{"formula": "HgLaScCd", "sg": "F-43m", "xc": "PET-OMat-S (machine-learned potential)", "volume of the unit cell (Z = 4) [Å³]": 424.9}
{"formula": "tetragonal LaPtSi₃", "sg": "No. 129", "xc": "r2SCAN", "cell volume [Å³]": 182.8, "number of atoms in the cell": 10, "volume per atom [Å³]": 18.28}
{"formula": "tetragonal CeCuOS", "sg": "No. 129", "xc": "HSE06", "volume of the unit cell [Å³]": 132.9, "number of formula units Z": 2}
{"formula": "trigonal Mg₃Zn₂CdO₆", "sg": "No. 157", "xc": "PBEsol", "unit cell volume (Z = 1) [Å³]": 150.2}
{"formula": "InGa2As3", "sg": "Cmc21", "xc": "GFN1-xTB (tight binding)", "unit cell volume [Å³]": 584.3, "number of atoms in the cell": 24, "volume per atom [Å³]": 24.35}
{"formula": "rhombohedral PdAu", "sg": "No. 166", "xc": "vdW-DF-cx", "conventional cell volume (hexagonal axes, Z = 3) [Å³]": 96.17}
{"formula": "trigonal La₂MgZn₃", "sg": "No. 164", "xc": "r2SCAN", "unit cell volume (12 atoms) [Å³]": 285.4}
{"formula": "orthorhombic Hf₂Sn", "sg": "No. 63", "xc": "PBEsol", "volume of the unit cell (Z = 4) [Å³]": 249.3}
{"formula": "orthorhombic Ba₇Ru₂O₁₂", "sg": "No. 18", "xc": "r2SCAN", "unit cell volume [Å³]": 735.8, "number of atoms in the cell": 42}
{"formula": "monoclinic sodium metaborate", "sg": "No. 14", "xc": "SevenNet-l3i5 (machine-learned potential)", "unit-cell volume (16 atoms) [Å³]": 217.3}
{"formula": "rock salt tin monoselenide", "xc": "PBEsol", "unit-cell volume (Z = 4) [Å³]": 210.1, "volume per atom [Å³]": 26.26}
{"formula": "tetragonal ZnBeGe₂N₄", "sg": "No. 82", "xc": "r2SCAN+rVV10", "unit cell volume [Å³]": 162.7, "number of formula units Z": 2}
{"formula": "monoclinic Cu₂InGaO₄", "sg": "No. 12", "xc": "r2SCAN", "unit cell volume [Å³]": 197.7, "number of atoms in the cell": 16}
{"formula": "monoclinic Li₂MgPt₂O₆", "sg": "No. 12", "xc": "r2SCAN", "cell volume (22 atoms) [Å³]": 231.2}
{"formula": "orthorhombic Zr₂Se", "sg": "No. 58", "xc": "r2SCAN", "conventional cell volume [Å³]": 729.7, "number of atoms in the cell": 36, "volume per atom [Å³]": 20.27}
{"formula": "monoclinic VFe₂S₄", "sg": "No. 6", "xc": "r2SCAN", "conventional cell volume (Z = 2) [Å³]": 221.5, "volume per atom [Å³]": 15.82}